Simulation summary

Compound	Functional	Work of separation [J m⁻²]	Shortest distance across the interface [Å]	Interface dipole Δ [eV]
NdSF (001) deposited on tin dioxide (100)	r²SCAN+rVV10	0.711	2.39	-0.585